Computed values

Sr2Pt3Sn (R-3m); PET-OMat-S (machine-learned potential); minimum optical phonon frequency ω_min at the Γ point (imaginary modes negative): 69.28 cm-1
ordered RbMg0.5Zn0.5F3 (Fm-3m); PBEsol; minimum optical phonon frequency ω_min at the Γ point (imaginary modes negative): 105.6 cm-1
m-LaNbO4, -2.4% isotropic strain within the (001) plane; r2SCAN; minimum optical phonon frequency ω_min at the Γ point (imaginary modes negative): 116.6 cm-1; mean electronic dielectric constant ε∞: 4.538; long-wavelength refractive index n∞ averaged over polarisation directions: 2.130 [lab value: unstrained LaNbO4 (fergusonite, C2/c): refractive index 2.187 (single crystal, greatest principal value)]
FeCu4S4 (I-42m), at p = 3 GPa; r2SCAN; minimum optical phonon frequency ω_min at the Γ point (imaginary modes negative): 81.02 cm-1
Rh4NiRuAl6 (I4/mmm); r2SCAN; minimum optical phonon frequency ω_min at the Γ point (imaginary modes negative): 122.6 cm-1
NaLiAu2F8 (C2/m), +3.6% biaxial strain in the (001) plane; WC; minimum optical phonon frequency ω_min at the Γ point (imaginary modes negative): -76.38 cm-1
Ta2W2Re (I4mm); PBEsol; minimum optical phonon frequency ω_min at the Γ point (imaginary modes negative): 105.9 cm-1
ordered Mg0.25Cd0.25Zn0.5Te (Amm2); PET-OMAD-S (machine-learned potential); minimum optical phonon frequency ω_min at the Γ point (imaginary modes negative): 12.59 cm-1
ordered TiRh2Si0.5Ge0.5 (Cmmm), +1.5% biaxial strain in (001), no Poisson relaxation; PET-OMat-S (machine-learned potential); minimum optical phonon frequency ω_min at the Γ point (imaginary modes negative): -36.04 cm-1
In5NAs3Sb (R3m), at p = 1 GPa; r2SCAN; minimum optical phonon frequency ω_min at the Γ point (imaginary modes negative): 27.25 cm-1
TiCoNiAl (Pmmm); PBEsol; minimum optical phonon frequency ω_min at the Γ point (imaginary modes negative): 109.8 cm-1
AlLaZnIn2 (I4mm); HSE06; minimum optical phonon frequency ω_min at the Γ point (imaginary modes negative): 60.07 cm-1
In4Al3P6Sb (Cm); PET-OMAD-S (machine-learned potential); minimum optical phonon frequency ω_min at the Γ point (imaginary modes negative): 49.39 cm-1
La6SbAs3Se2 (C2), at the lattice parameters of Y6SbAs3Se2; r2SCAN; minimum optical phonon frequency ω_min at the Γ point (imaginary modes negative): 78.33 cm-1
Pd2SiGe2 (Cm); PET-OMat-S (machine-learned potential); minimum optical phonon frequency ω_min at the Γ point (imaginary modes negative): 41.81 cm-1
Ti3Cu (P4/mmm); MACE-MPA-0 (machine-learned potential); minimum optical phonon frequency ω_min at the Γ point (imaginary modes negative): 130.2 cm-1
ordered In0.5Al0.5P0.75Sb0.25 (R3m), -1% isotropic strain within the (11-20) plane; PBEsol; minimum optical phonon frequency ω_min at the Γ point (imaginary modes negative): 38.97 cm-1
Nb2Ti3Ir (R-3m); PBEsol; minimum optical phonon frequency ω_min at the Γ point (imaginary modes negative): 85.19 cm-1
TiHf3Mo2C3 (P3m1); MACE-MPA-0 (machine-learned potential); minimum optical phonon frequency ω_min at the Γ point (imaginary modes negative): 23.50 cm-1
Zr2VMo2 (R-3m), on the lattice of Ti2VMo2; PBEsol; minimum optical phonon frequency ω_min at the Γ point (imaginary modes negative): 171.2 cm-1
Pb2CdI6 (P-31m), -2.25% isotropic strain within the (0001) plane; HSE06+D3; minimum optical phonon frequency ω_min at the Γ point (imaginary modes negative): 18.41 cm-1
CsPdBr3 (C2/m), +1.5% isotropic strain within the (100) plane; r2SCAN+D3(BJ)-ATM; minimum optical phonon frequency ω_min at the Γ point (imaginary modes negative): 23.28 cm-1; mean electronic dielectric constant ε∞: 3.633; long-wavelength refractive index n∞ averaged over polarisation directions: 1.906
LaAu2Si2 (I4/mmm); r2SCAN; minimum optical phonon frequency ω_min at the Γ point (imaginary modes negative): 57.80 cm-1
ordered Sc0.5In0.5N (R-3m), at p = 2 GPa; PBEsol; minimum optical phonon frequency ω_min at the Γ point (imaginary modes negative): 137.5 cm-1; average lattice thermal conductivity at room temperature: 13.16 W/m·K; κ_lat ⊥ c at room temperature: 13.75 W/m·K; c-axis phonon thermal conductivity κph at room temperature: 11.97 W/m·K; mean phonon thermal conductivity κph at room temperature, excluding phonon-isotope scattering: 13.17 W/m·K